Sc₅SbS₄(0 1 1) surface in Immm, No. 71, top layer half a layer of Sc, then S, Sc, S and Sc by DFT-r2SCAN -> surface energy 0.7 J m-2
LiCa₃Ni(1 0 -1) surface in P2₁/m, No. 11, without spin polarization by DFT-r2SCAN -> surface energy 0.5 J m-2
Ti₄Mo₃Co(10-11) surface in R-3m, No. 166 by DFT-r2SCAN -> surface energy 2.5 J m-2
RaCu₂ThS₄(2 0 1) surface in Cm, No. 8 by DFT-r2SCAN (remark: may be polar) -> surface energy 0.5 J m-2
Pt9Ag17Si in R3m, (10-14) surface by DFT-r2SCAN -> surface energy 1.3 J m-2
La₂TiO₅(0 1 0) surface in Pnma, No. 62 by DFT-r2SCAN -> surface energy 0.8 J m-2
Ta₂MnFe₃(10-13) surface in P6₃/mmc, No. 194 by DFT-r2SCAN -> surface energy 2.8 J m-2
Pt3CuAs8 in R-3, (01-12) surface by r2SCAN+rVV10 -> surface energy 1.5 J m-2